Simulation summary

beta-gallium(III) oxide (C2/m, No. 12), vacancy–calcium complex (Vac<sub>Ga</sub>–Ca<sub>Ga</sub>) by HSE06 (remark: Ca_Ga–v_Ga(-3) may not be converged; Ca_Ga–v_Ga can rearrange into a lower defect) -> net spin moment at charge -3 1 Bohr magnetons
zinc-blende gallium(III) phosphide, tellurium–nitrogen complex (Te<sub>P</sub>–N<sub>P</sub>) by HSE06 (remark: the host may rearrange around N_P–Te_P(-1)) -> net spin moment at charge -1 0 Bohr magnetons
periclase (magnesia), vacancy–lithium complex (Vac<sub>Mg</sub>–Li<sub>Mg</sub>) by HSE06 (remark: the host may rearrange around Li_Mg–v_Mg(+1)) -> net spin moment at charge +1 2 Bohr magnetons
InGaZnO4 (P2/m), Sn on In's site next to W on In's site, an ordered alloy by HSE06 (remark: Sn_In–W_In(+4) may not be converged) -> net spin moment at charge +4 0 Bohr magnetons
zinc-blende Si<sub>0.5</sub>Ge<sub>0.5</sub> (F-43m, No. 216), vacancy–phosphorus complex (Vac<sub>Si</sub>–P<sub>Si</sub>), alloy in an ordered configuration by HSE06 (remark: P_Si–v_Si can rearrange into a lower defect; another spin is within 0.1 eV) -> net spin moment at charge 0 1 Bohr magnetons
α-aluminum oxide (R-3c, No. 167), germanium–fluorine complex (Ge<sub>Al</sub>–F<sub>O</sub>) by HSE06 (remark: some electrons of F_O–Ge_Al(-4) may be the host's own) -> net spin moment at charge -4 0 Bohr magnetons
wurtzite aluminum nitride (P6<sub>3</sub>mc, No. 186), vacancy–zinc complex (Vac<sub>Al</sub>–Zn<sub>Al</sub>) by HSE06 (remark: Zn_Al–v_Al can rearrange into a lower defect; another spin is within 0.1 eV) -> net spin moment at charge 0 2 Bohr magnetons, net spin moment at charge -1 3 Bohr magnetons
bixbyite indium(III) oxide, germanium–carbon complex (Ge<sub>In</sub>–C<sub>O</sub>) by HSE06 (remark: the host may rearrange around C_O–Ge_In(+5); C_O–Ge_In(+5) may not be converged) -> net spin moment at charge +5 0 Bohr magnetons
rutile germania (P4<sub>2</sub>/mnm, No. 136), substitutional silicon impurity at the germanium site by HSE06 -> net spin moment at charge 0 0 Bohr magnetons
alpha-calcium fluoride, calcium vacancy defect by HSE06 (remark: the host may rearrange around v_Ca(0)) -> net spin moment at charge 0 0 Bohr magnetons
germanium-I, carbon–aluminum complex (C<sub>Ge</sub>–Al<sub>Ge</sub>) by HSE06 -> net spin moment at charge -1 0 Bohr magnetons
cubic gallium(III) arsenide, magnesium–arsenic complex (Mg<sub>Ga</sub>–As<sub>Ga</sub>) by HSE06 -> net spin moment at charge +1 0 Bohr magnetons, net spin moment at charge 0 1 Bohr magnetons, net spin moment at charge -1 0 Bohr magnetons
2H-tungsten disulphide, hydrogen–carbon complex (H<sub>i</sub>–C<sub>S</sub>) by HSE06 -> net spin moment at charge -1 0 Bohr magnetons